First-principles data

HSE06 with independent particles, at long wavelengths gives lithium nitride hydride [I4<sub>1</sub>/a, No. 88] (wavelength: 589) an independent-particle refractive index n(λ → ∞) from the HSE06 band structure of 2.03 and a static-limit birefringence Δn(0) at the HSE06 independent-particle level of 0.106.